Task: estimate the B3LYP result for orthorhombic palladium diselenide (remark: it relaxed far from the starting structure).
Answer: cell volume 488.4 Å³ and number of formula units Z 4